Simulation summary

With PBEsol, we obtain for In6BAs7 (space group R3m) a formation energy from the elements of -0.01 eV/atom.